At the HSE06 level, ScAsTe (space group P4/nmm) shows a formation energy per atom of -1.11 eV per atom.